Simulation summary

Formula, Space group, Case, Method, n-type carrier mobility at 900 K computed with AMSET [cm2/V·s], "μe (AMSET, 900 K, second-best axis) [cm2/V·s]", Fraction of electron scattering due to polar phonons in the pure crystal at 900 K [%], Fröhlich scattering rate for electrons in the pristine material at 900 K [per ps], AMSET carrier mobility at an n-type doping level of 10¹⁹ cm⁻³ and T = 900 K [cm2/V·s], "σ (AMSET, ne = 10¹⁹ cm⁻³, T = 900 K) [S/cm]"
monoclinic Hg₂Ni₃O₈, "C2/m, monoclinic", "temperature: 900, bands: hse06, carriers: electrons, doping: 19", "AMSET without the carriers' screening of phonons (r2SCAN's bands fitted to HSE06's, with spin-orbit coupling)", 3, 3, 91, 249.2, 3, 5